Computed values

PtTi2 [I4/mmm, No. 139]
functional: LDA
stiffness matrix element C13: 146.8 GPa
stiffness matrix element C33: 251.3 GPa
stiffness matrix element C44: 106.4 GPa
polycrystalline Poisson's ratio ν (Hill average): 0.317
longitudinal wave velocity of the polycrystalline aggregate: 5.250 km/s
speed of sound (shear waves, polycrystal): 2.719 km/s

ScK2BO4 [I-4, No. 82]
functional: GGA-PBEsol
stiffness matrix element C13: 57.26 GPa
stiffness matrix element C33: 82.07 GPa
stiffness matrix element C44: 4.94 GPa
polycrystalline Poisson's ratio ν (Hill average): 0.405

Al2RuW [I4/mmm, No. 139]
functional: GGA-PBEsol
stiffness matrix element C13: 159.1 GPa
stiffness matrix element C33: 267.3 GPa
stiffness matrix element C44: 90.71 GPa
direction-averaged Drude plasma frequency: 6.317 eV
intraband plasma frequency ω_p (E ∥ ab): 6.472 eV
ω_p ∥ c: 5.993 eV

Pb2SeBr2 [R-3m, No. 166]
functional: rev-vdW-DF2
stiffness matrix element C13: 14.28 GPa
stiffness matrix element C33: 24.95 GPa
stiffness matrix element C44: 10.37 GPa
polycrystalline Poisson's ratio ν (Hill average): 0.283

Al3Mg [I4/mmm, No. 139], on the lattice of VAl3
functional: GGA-PBEsol
stiffness matrix element C13: 94.89 GPa
stiffness matrix element C33: 207.5 GPa
stiffness matrix element C44: 65.12 GPa
polycrystalline Poisson's ratio ν (Hill average): 0.303
longitudinal wave velocity of the polycrystalline aggregate: 8.787 km/s
speed of sound (shear waves, polycrystal): 4.668 km/s

In4AlP5 [I-4]
functional: GGA-PBEsol
stiffness matrix element C13: 55.56 GPa
stiffness matrix element C33: 101.1 GPa
stiffness matrix element C44: 46.06 GPa
polycrystalline Poisson's ratio ν (Hill average): 0.289
theoretical Vickers hardness (H_v, empirical model): 5.237 GPa
longitudinal wave velocity of the polycrystalline aggregate: 5.163 km/s

Ni12CoFe3 [P4/mmm, No. 123]
functional: GGA-PBEsol
stiffness matrix element C13: 181.7 GPa
stiffness matrix element C33: 322.8 GPa
stiffness matrix element C44: 153.9 GPa
highest spin magnetic moment among all atomic sites: 2.863 μ_B
polycrystalline Poisson's ratio ν (Hill average): 0.289
longitudinal wave velocity of the polycrystalline aggregate: 6.442 km/s

Mg2Cd3S3Se2 [R3m, No. 160]
functional: GGA-PBEsol
stiffness matrix element C13: 39.46 GPa
stiffness matrix element C33: 87.39 GPa
stiffness matrix element C44: 14.19 GPa
polycrystalline Poisson's ratio ν (Hill average): 0.366
longitudinal wave velocity of the polycrystalline aggregate: 4.303 km/s
speed of sound (shear waves, polycrystal): 1.978 km/s

Ga2AuZr [P4/mmm, No. 123]
functional: GGA-PBEsol
stiffness matrix element C13: 93.41 GPa
stiffness matrix element C33: 190.4 GPa
stiffness matrix element C44: 62.74 GPa
polycrystalline Poisson's ratio ν (Hill average): 0.313
longitudinal wave velocity of the polycrystalline aggregate: 4.428 km/s
speed of sound (shear waves, polycrystal): 2.311 km/s

AgKF6 [R-3m, No. 166]
functional: GGA-PBEsol
stiffness matrix element C13: 8.41 GPa
stiffness matrix element C33: 42.06 GPa
stiffness matrix element C44: 4.74 GPa
polycrystalline Poisson's ratio ν (Hill average): 0.329
longitudinal wave velocity of the polycrystalline aggregate: 2.715 km/s
speed of sound (shear waves, polycrystal): 1.370 km/s